DFT results

r2SCAN+rVV10 run on Tl3Er3US8 in R-3m (remark: 4f levels left out) finished: energy above hull = 27 meV/atom, density = 6.61 g/cm³, net moment without 4f moments = 2 μB per formula unit
r2SCAN+rVV10 run on BaNiSb2 in Cmcm finished: absorption of a small sphere in water (400 to 700 nm) = 20 μm²/μm³, absorption of a small sphere in water (700 to 1350 nm) = 7.6 μm²/μm³
r2SCAN+U run on yttrium cobaltite in Pnma finished: shear modulus = 111 GPa, Young's modulus = 285 GPa, Poisson ratio = 0.28, density = 6.35 g/cm³, hydrostatic bulk modulus = 219 GPa, universal anisotropy index = 0.33
DFT (r2SCAN) run on Mg5Tl2Ga in I4/mcm, (211) surface finished: work function = 3.70 eV
DFT (r2SCAN) run on Ba3AgNb2O9 in C2/m finished: net magnetic moment = 0.00 μB per atom
r2SCAN+rVV10 run on ordered Zr0.75Ti0.25S2 in R-3m, 300 K finished: frequency below which heat is carried (50%) = 40 cm-1, frequency below which heat is carried (90%) = 125 cm-1
DFT (r2SCAN) run on Sc6HfZr5 in C2/m finished: field gradient Vzz (Hf) = 0.93 ×10²¹ V/m², field gradient's asymmetry (Hf) = 0.01, quadrupole coupling size (Hf) = 76.0 MHz, highest NQR line (Hf) = 16.3 MHz
DFT (r2SCAN) run on ScTi5 in P-62m finished: interband ε2 (3 eV) = 15, interband ε2 (5 eV) = 5.8
r2SCAN+rVV10 run on RbTl2ZnCl5 in I4/mcm finished: formation energy = -1.58 eV per atom
r2SCAN+rVV10 run on amorphous Hf79Ta21 oxide (remark: a learned potential made the glass) finished: electronic dielectric constant = 4.37, static dielectric constant = 19.2
DFT (r2SCAN) run on Tl2PuO2F4 in C2/m finished: magnetisation = 0.15 T
hybrid DFT (HSE06) run on α-quartz germania in P3121, yttrium–silicon complex (Y_Ge–Si_Ge) (remark: Si_Ge–Y_Ge can rearrange into a lower defect; the host may rearrange around Si_Ge–Y_Ge(+2); another spin is within 0.1 eV) finished: net spin moment (charge +2) = 3 μB
DFT (r2SCAN) run on Sr2InSn6 in Immm finished: resistivity times mean free path along worst axis = 28.2 ×10⁻¹⁶ Ω m²
r2SCAN with HSE06 band edges run on BaAl2Sb2O7 in R32, antisite aluminum on the antimony sublattice, at the defect's most favorable μ limit (remark: further charges may be stable) finished: formation energy with Fermi level at valence band top (charge 0) = 1.63 eV, formation energy with Fermi level at valence band top (charge -1) = 5.79 eV, formation energy with Fermi level at valence band top (charge -2) = 9.91 eV
DFT (r2SCAN) run on SrNb6O16 in Amm2 (remark: has imaginary modes; without LO-TO splitting) finished: highest zone-center phonon frequency = 872 cm⁻¹
DFT (r2SCAN) run on CrCo2Pd9 in P4/mmm finished: bulk modulus = 173 GPa
DFT (r2SCAN) run on Sr2Ga2Bi in Cmmm, (001) in-plane biaxial strain of +3%, no out-of-plane cell relaxation (remark: doubtful) finished: energy relative to the unstrained cell = 15.43 meV/atom
DFT (r2SCAN) run on Ca6Si2O in P21/c finished: elastic constant (C11) = 83.6 GPa, elastic constant (C12) = 21.1 GPa, elastic constant (C13) = 26.6 GPa, elastic constant (C22) = 48.2 GPa, elastic constant (C23) = 13.6 GPa, elastic constant (C33) = 86.0 GPa
DFT (r2SCAN) run on Au7Sb in C2/m finished: states at the Fermi level = 0.28 per eV per atom
DFT (r2SCAN) run on LiCaTiTaO6 in P21 finished: density = 5.53 g/cm³, energy above competing phases = 13 meV/atom, cohesive energy = 6.53 eV/atom
DFT (r2SCAN) run on ScCrS3 in R-3, (0001) surface, ending in Sc over 3 S, from the bulk band edges finished: surface electron affinity = 6.21 eV
DFT (r2SCAN) run on V2RhGa in P4/mmm finished: nearest neighbours (Rh–Ga) = 2.58 Å, nearest neighbours (V–V) = 2.58 Å
r2SCAN+rVV10 run on Cs4TlCa3Br12 in Im-3m finished: sizes of spin moments (with spin-orbit coupling, Tl) = 0.27 μB
DFT (r2SCAN) run on Sc6CuSe2 in P-62m finished: magnetisation = 0.040 T, spin polarisation at Fermi level = -7 %